Task: estimate the r2SCAN+rVV10 result for AgCu2AsS4 (I-4).
Answer: volume of the unit cell (Z = 2) 308.2 Å³

Task: estimate the r2SCAN+rVV10 result for inverse perovskite Sc3InN.
Answer: volume of the unit cell (5 atoms) 87.70 Å³

Task: estimate the r2SCAN+rVV10 result for TaGa (Cmmm, #65).
Answer: volume of the unit cell 64.93 Å³ and number of atoms in the cell 4

Task: estimate the PET-OMat-S (machine-learned potential) result for Zn4STe3 (R3m, #160).
Answer: volume of the unit cell (hexagonal axes) 651.7 Å³ and number of formula units Z 3

Q: What does PET-MAD-S 1.6 (machine-learned potential) give for KLaTi2O6 (Pmm2, #25)?
A: The volume of the unit cell is 119.2 Å³ and the number of atoms in the cell is 10.

Task: estimate the r2SCAN+D3(BJ)-ATM result for trigonal lithium hexafluorozirconate.
Answer: volume of the unit cell 97.52 Å³ and number of atoms in the cell 9

Task: estimate the r2SCAN result for Lu3Ga5O12 garnet.
Answer: volume of the unit cell (Z = 8) 1803 Å³

Q: What does PBEsol give for Sc2InYN4 (R3m, #160)?
A: The volume of the unit cell (hexagonal axes) is 294.5 Å³ and the number of atoms in the cell is 24.

Q: What does r2SCAN give for SrRhAl4Ge2 (P4/mmm, #123)?
A: The volume of the unit cell is 151.6 Å³ and the number of atoms in the cell is 8.

Q: What does PET-OMat-S (machine-learned potential) give for Fe6CoPt (P4/mmm, #123)?
A: The volume of the unit cell is 98.70 Å³ and the number of formula units Z is 1.

Task: estimate the LDA result for Pb5ZnS4Se2 (Amm2, #38).
Answer: volume of the unit cell (24 atoms) 589.2 Å³ and volume per atom 24.55 Å³

Task: estimate the r2SCAN result for NpAl2Si2 (P-3m1).
Answer: volume of the unit cell (5 atoms) 102.0 Å³

Task: estimate the r2SCAN result for SrZn2N2 (P-3m1).
Answer: volume of the unit cell 67.10 Å³, number of atoms in the cell 5 and volume per atom 13.42 Å³

Task: estimate the r2SCAN+U result for TbVO3 (Pnma).
Answer: volume of the unit cell (20 atoms) 227.0 Å³

Task: estimate the PET-OMat-S (machine-learned potential) result for NbV3Si4 (Pmmm, #47).
Answer: volume of the unit cell 110.1 Å³ and number of formula units Z 1

Q: What does PET-OMAD-S (machine-learned potential) give for TeSe3 (Im-3m, #229)?
A: The volume of the unit cell is 191.0 Å³ and the number of atoms in the cell is 8.